Simulation summary

According to r²SCAN+rVV10, cubic VIr₃ (100) on a cubic TiN (100) substrate has an ideal work of separation (W_sep) of 3.02 J/m², a shortest nearest-neighbor distance across the interface of 2.08 Å and a work function of VIr₃ minus that of TiN of 2.45 eV. According to r²SCAN+rVV10, Sm(NO₃)₃·6H₂O in #2 has an elastic modulus c44 of 9.2 GPa, an elastic modulus c55 of 7.7 GPa, an elastic modulus c66 of 9.9 GPa, an elastic modulus c14 of 1.0 GPa, an elastic modulus c15 of -0.4 GPa and an elastic modulus c16 of -4.5 GPa. According to r²SCAN+D3(BJ)+SOC, a neutral niobium monovacancy (site 3 of 3) in Nb₇Ru in #139 (calculated in a cell of 32 atoms) has a DOS near E_F (about ±0.4 eV) of 0.929 states/eV per atom. According to r2SCAN meta-GGA, calcite-type indium(III) borate has a static dielectric constant κ of 9. According to r2SCAN meta-GGA, Sr₂CuZnO₂Se₂ in #156 has a net magnetization of 0.046 T and a spin polarization at the Fermi level of -46 %. According to r2SCAN meta-GGA, Cs₄ZnSb₂ in #166 has a min. optical phonon freq. at Γ (imag. as negative) of 20.58 cm^-1. According to r²SCAN+rVV10, C26H32N8O6S2 in P-1 has an E above hull of 222 meV per atom, a cohesive energy of the solid of 4.75 eV per atom and a calculated density of 1.40 g/cm3. According to r²SCAN shifted to the HSE06 gap, CaCuRhF₆ in #102 has a refractive index for 589 nm light polarised normal to the c axis of 1.83 and a refractive index at 589 nm for light polarized along c of 1.92.